Simulation summary

r2SCAN+rVV10 gives K2CoS2 (Ibam) a S_vib at 50 K of 20.0 J/(mol K), a S_vib at 100 K of 62.0 J/(mol K), a S_vib at 200 K of 129.0 J/(mol K), a S_vib at 298 K of 174.5 J/(mol K), a S_vib at 600 K of 258.5 J/(mol K) and a S_vib at 1000 K of 321.5 J/(mol K).